According to r2SCAN+D3(BJ)-ATM, KLaZrSnO₆ [I4/mmm] has a unit cell volume (40 atoms) of 545.9 Å³.
At the PET-OMat-S (machine-learned potential) level, Hf4AlN3 [P63/mmc] shows a unit cell volume of 220.1 Å³ and a number of atoms in the cell of 16.
At the r2SCAN level, Sr3Ag9Zn2 [Immm] shows a conventional cell volume (28 atoms) of 624.7 Å³.
According to r2SCAN+D3(BJ), CaSb2S4 [R-3m] has a volume of the unit cell (hexagonal axes, 21 atoms) of 504.1 Å³.